First-principles data

double perovskite K₂LiAlH₆; AM05; unit cell volume (40 atoms) 470.2 Å³; volume per atom 11.75 Å³
VNb₂TaC₄ (#47); r2SCAN+D3(BJ)-ATM; unit cell volume 85.25 Å³; number of atoms in the cell 8
ThRu₂Ge₂ (#139); r2SCAN; unit cell volume 182.3 Å³; number of atoms in the cell 10
Ni₆SnSe₂ (#107); r2SCAN; unit cell volume (18 atoms) 249.5 Å³